Computed values

When AgMgTe2 (space group Amm2) is calculated with r2SCAN+rVV10, the mean atomic volume is 26.4 Å^3/atom. We ran r2SCAN+U on Cs7Ni4F15 (space group P21/c) and found that its mean atomic volume is 18.9 Å^3/atom. When HfTiGe (space group I4/mmm) is calculated with r²SCAN, the mean atomic volume is 17.8 Å^3/atom. We ran r2SCAN+rVV10 on Mg2TeSe (space group R3m) and found that its mean atomic volume is 29.6 Å^3/atom.